| Compound | Symmetry | Functional | Total magnetic moment [μB/formula unit] |
|---|---|---|---|
| CsRuO4(O2)Cl | P21, #4 | r2SCAN | 0.00 |
| low-temperature monoclinic BaBiO3 | P21/c | r2SCAN+U | 0.00 |
| Rb3BN2 | R-3c, #167 | r2SCAN | 0.00 |
| Cs3Rb(O2)2 | C2, #5 | r2SCAN | 0.00 |